Computed values

We ran PET-MAD-S 1.6 (machine-learned potential) on ordered TlCl₀.₂₅Br₀.₇₅ in Cmmm, No. 65 and found that its conventional cell volume (16 atoms) is 499.6 Å³ and its volume per atom is 31.23 Å³.
We ran r2SCAN on Ca₂Cu₃AgAs₄ in P-4m2, No. 115 and found that its conventional cell volume (Z = 1) is 184.5 Å³ and its volume per atom is 18.45 Å³.
When HfNbTi₂O₈ in Cmmm, No. 65 is calculated with r2SCAN, the conventional cell volume is 272.5 Å³ and the number of formula units Z is 2.
We ran rev-vdW-DF2 on HfVS₂Te₂ in P2/m, No. 10 and found that its conventional cell volume is 139.6 Å³, its number of atoms in the cell is 6 and its volume per atom is 23.27 Å³.
When CsMg₄As₃ in P4/mmm, No. 123 is calculated with HSE06, the conventional cell volume is 216.8 Å³, the number of formula units Z is 1 and the volume per atom is 27.10 Å³.
When C₂H₇N₅O₄ in P2₁/c, No. 14 is calculated with r2SCAN+rVV10, the conventional cell volume is 616.3 Å³ and the number of atoms in the cell is 72.
We ran r2SCAN on Sr2Ca2Ga3 in C2/m and found that its conventional cell volume (14 atoms) is 429.2 Å³.
When Ba₅Y₂Al₂ZrO₁₃ in P6₃/mmc, No. 194 is calculated with r2SCAN, the conventional cell volume is 774.6 Å³ and the number of atoms in the cell is 46.